{"formula": "tetragonal Ca4Sb2S", "sg": "I-42d", "case": "+1% isotropic strain within the (001) plane", "xc": "DFT-HSE06", "strain normal to the (001) plane [%]": -0.500}
{"formula": "Ta2MnCuPt12", "sg": "I4/mmm", "case": "-0.5% biaxial strain in the (001) plane", "xc": "DFT-PBEsol", "strain normal to the (001) plane [%]": 0.587}
{"formula": "tetragonal HfFe2B2 (hafnium iron boride)", "sg": "I4/mmm", "case": "+1.5% isotropic strain within the (001) plane", "xc": "DFT-PBEsol", "strain normal to the (001) plane [%]": -1.218}